MgZn2O3 (magnesium zinc oxide) [Cm, monoclinic]
functional: MACE-MPA-0 (machine-learned potential)
unit cell volume (24 atoms): 295.5 Å³
volume per atom: 12.31 Å³

Fr2NaGaF6 [Fm-3m]
functional: r²SCAN+D3(BJ)-ATM
unit cell volume: 680.3 Å³
number of formula units Z: 4
volume per atom: 17.01 Å³

Al2AsIn2PSb2 [Pmm2, orthorhombic]
functional: DFT (PBE)
conventional cell volume: 230.3 Å³
number of atoms in the cell: 8

Ge2S2TeZn [P3m1, trigonal]
functional: PET-OMAD-S (machine-learned potential)
unit cell volume: 125.6 Å³
number of atoms in the cell: 6

zinc-blende ZnS [F-43m, cubic]
functional: DFT (PBE)
volume of the unit cell: 161.7 Å³
number of atoms in the cell: 8

2H-LiNbS2 [P63/mmc]
functional: PET-MAD-S 1.6 (machine-learned potential)
unit cell volume: 126.9 Å³
number of atoms in the cell: 8

LaBeSi (lanthanum beryllium silicide) [P6_3/mmc, hexagonal]
functional: DFT (r2SCAN)
unit cell volume: 123.2 Å³
number of atoms in the cell: 6
volume per atom: 20.53 Å³

tetragonal Na3PS4 [P-421c]
functional: MACE-MPA-0 (machine-learned potential)
unit cell volume (16 atoms): 352.9 Å³

Zn2P2Se6 [R-3]
functional: r²SCAN+rVV10
unit cell volume (hexagonal axes): 683.1 Å³
number of formula units Z: 3
volume per atom: 22.77 Å³

2H-carborundum
functional: DFT (PBEsol)
unit cell volume (Z = 2): 41.58 Å³

V4Pt [C2/m]
functional: hybrid DFT (HSE06)
unit-cell volume: 133.4 Å³
number of atoms in the cell: 10
volume per atom: 13.34 Å³

LuN2 (lutetium nitride) [Fm-3m, cubic]
functional: DFT-LDA
unit cell volume (12 atoms): 143.4 Å³
volume per atom: 11.95 Å³